Calculated properties

Na2CaO2 in P-3m1, trigonal by PBEsol => orientationally averaged refractive index in the long-wavelength limit 1.850, Δn (n_e − n_o) 0.005